- tetragonal Pt5NiZn4 [P4/mmm]: SCAN volume of the conventional unit cell (Z = 1) 135.9 Å³, volume per atom 13.59 Å³
- orthorhombic TaMo2 [Cmcm]: r2SCAN volume of the conventional unit cell 195.9 Å³, number of formula units Z 4
- orthorhombic Al2HfO5 [Cmcm]: r2SCAN volume of the conventional unit cell 353.3 Å³, number of formula units Z 4, volume per atom 11.04 Å³
- Y4H11F [Cm]: r2SCAN volume of the conventional unit cell 314.0 Å³, number of formula units Z 2, volume per atom 9.812 Å³
- LaFe2Si [R-3m]: PBEsol volume of the conventional unit cell (hexagonal axes, Z = 3) 213.0 Å³
- hexagonal Sc4SnC2Se [P-6m2]: PBEsol volume of the conventional unit cell 135.2 Å³, number of atoms in the cell 8, volume per atom 16.90 Å³
- rhombohedral AuAlAsI [R3m]: PET-MAD-S 1.6 (machine-learned potential) volume of the conventional unit cell (hexagonal axes) 331.4 Å³, number of formula units Z 3
- tetragonal silver gallium diselenide [P-4m2]: HSE06 volume of the conventional unit cell (4 atoms) 100.3 Å³